## Mg2Zr2CuAgAu2 [P-4m2, no. 115]
r2SCAN meta-GGA results
Vzz at the Mg nucleus: 0.03 ×10²¹ V/m²
Vzz at the Zr nucleus: -0.84 ×10²¹ V/m²
EFG asymmetry parameter η at the Zr site: 0.73
Zr quadrupolar coupling magnitude: 3.59 MHz
highest NQR transition frequency for Zr: 0.992 MHz
Vzz at the Cu nucleus: 0.05 ×10²¹ V/m²